Within r2SCAN meta-GGA, Cu(IO3)2 (space group P21) is found to have a magnetic moment of 0.00 μB/atom.
ZnMn₃Ti₂O₈ (space group Imm2, No. 44) was studied in r2SCAN+U, where its magnetic moment equals 0.00 μB/atom.
Ti₄Au₂Zn₅ (space group P2/m, No. 10) was studied in r2SCAN meta-GGA, where its magnetic moment equals 0.00 μB/atom.
Within r2SCAN meta-GGA, CaMn₂Sn₂ (space group I4/mmm, No. 139) is found to have a magnetic moment of 0.00 μB/atom.